r2SCAN meta-GGA gives orthorhombic InSe2O5F (space group C222_1) an energy above the ground-state hull of 0.0 meV atom⁻¹, a cohesive energy E_c of 3.79 eV per atom and a density of 4.64 g/cm³.
r2SCAN+rVV10 gives rhombohedral Na3Y3PuSe8 (space group R-3m) an energy above the ground-state hull of 39 meV atom⁻¹, a cohesive energy E_c of 4.67 eV per atom, a density of 5.01 g/cm³ and a formation energy per atom including spin-orbit coupling of -1.893 eV per atom.
r2SCAN+U gives CsK2NpCl6 (space group P21/c) an energy above the ground-state hull of 45 meV atom⁻¹ and a density of 3.07 g/cm³.
r2SCAN+rVV10 gives rhombohedral PbSn2I6 (space group R-3m) an energy above the ground-state hull of 0.0 meV atom⁻¹, a cohesive energy E_c of 2.68 eV per atom, a density of 5.40 g/cm³ and a formation energy per atom including spin-orbit coupling of -0.550 eV per atom.
r2SCAN meta-GGA gives rhombohedral Sr3ZnPdO6 (space group R-3c) an energy above the ground-state hull of 0.0 meV atom⁻¹, a cohesive energy E_c of 4.75 eV per atom and a density of 5.95 g/cm³.
r2SCAN+rVV10 predicts that hexagonal BaAgAs (space group P-6m2) has an energy above the ground-state hull of 9 meV atom⁻¹, a cohesive energy E_c of 3.76 eV per atom and a density of 6.48 g/cm³.
r2SCAN meta-GGA predicts that monoclinic K5CmMo4O16 (space group P2/m) has an energy above the ground-state hull of 4 meV atom⁻¹, a cohesive energy E_c of 5.34 eV per atom, a density of 4.11 g/cm³, a net magnetic moment of 7 μB per formula unit and a formation energy per atom including spin-orbit coupling of -2.411 eV per atom.
r2SCAN meta-GGA predicts that rhombohedral PtSi64 (space group R-3m) has an energy above the ground-state hull of 38 meV atom⁻¹, a cohesive energy E_c of 4.67 eV per atom, a density of 2.54 g/cm³, a formation energy per atom including spin-orbit coupling of 0.018 eV per atom and an atomisation energy per atom including spin-orbit effects of 4.64 eV per atom.